Computed values

1. InW₄O₄ [R3̄m]: r²SCAN magnetic moment 0.00 μB/formula unit
2. Cu₂B₂O₅ [C2/m]: r2SCAN+U+rVV10 net moment per formula unit 0.00 μB